[r²SCAN+rVV10] C₄H₂₀N₄O₆P₂Zn [P2₁/c, no. 14]: conduction-band effective mass along the [10−1] axis = 0.80 mₑ, electron m* (∥ b) = 0.87 mₑ, effective electron mass at 6° to the [101] direction = 3.0 mₑ
[r²SCAN+rVV10] PdCoO₂(0001) deposited on Y₆WO₁₂(10-11): minimum atom–atom distance between film and substrate = 2.08 Å, interface dipole barrier = 0.945 eV
[PET-OMat-S (machine-learned potential)] TaAl₂ [P6₄22, no. 181]: atomic volume = 16.8 Å3/atom
[DFT (r2SCAN)] Bi₂Si₃O₉ (10-10) surface [P6₃/m, no. 176], outermost layer 2 O, subsurface Bi₂O₂, Si, O, Si, O and 2 O: vertical relaxation of surface oxygen (negative towards the centre of the slab) = -0.05 Å
[r²SCAN+rVV10] InGa₂N₃ [Cmc2₁, no. 36], temperature: 300: largest eigenvalue of κ_lat (r2SCAN, phonon BTE, T = 300 K) = 71.25 W/m·K, average lattice thermal conductivity κL at 300 K without isotope scattering (Boltzmann transport equation, r2SCAN) = 72.30 W/m·K, four-phonon scattering rate of heat-carrying phonons normalized to their total rate at 300 K (Boltzmann equation, r2SCAN functional) = 3.4 %, cutoff MFP giving half of the total lattice thermal conductivity at 300 K by the BTE with the r2SCAN meta-GGA = 437.0 nm, r2SCAN-BTE κl ∥ a at 300 K = 64.51 W/m·K, b-axis κl at T = 300 K obtained by solving the BTE with the r²SCAN functional = 69.05 W/m·K
[DFT (r2SCAN)] Hf₂ZrTiSi₄ [Pm, no. 6], ε_[100] = -1.5%, uniaxial: atomic volume = 16.5 Å3/atom
[PET-OMat-S (machine-learned potential)] Co₄Si₃Ge [Cm, no. 8]: formation enthalpy = -0.41 eV atom⁻¹
[HSE06+D3] SrCaI₄ [P2/m, no. 10], -1% (100) biaxial strain: lattice constant a = 7.204 Å, unit-cell parameter b = 4.602 Å, length of lattice vector c = 8.001 Å, D_calc = 3.977 g/cm^3, mean NN distance = 3.169 Å, minimum distance from I to its nearest neighbors = 3.147 Å
[DFT (r2SCAN)] Y₆Al₂C [Fm-3m, no. 225]: number of interstitial electrons per formula unit = 0.65
[r²SCAN+rVV10 with HSE06 band edges] C₁₀Cl₈ [P2₁/c, no. 14], hydrogen interstitial: (+1/0) defect level above the top of the valence band = 0.24 eV, donor ionization energy (+1/0) = 2.67 eV, acceptor ionization energy (0/-1) = 1.53 eV, (0/-1) defect level below the bottom of the conduction band = 1.39 eV
[DFT (r2SCAN)] YAl₃ [P6₃/mmc, no. 194]: first-neighbor distance r(Al–Al) = 2.73 Å, nearest-neighbour Y–Al distance = 2.96 Å
[r²SCAN+rVV10] amorphous strontium silicon aluminum oxide (Si/(Sr+Si+Al) = 0.32, Al/(Sr+Si+Al) = 0.3) (remark: a learned potential made the glass): material density = 3.498 g/cm^3, elastic modulus = 71.637 GPa, mean cation coordination number = 5.136, average bond distance = 2.148 Å, energy of formation = -3.227 eV atom⁻¹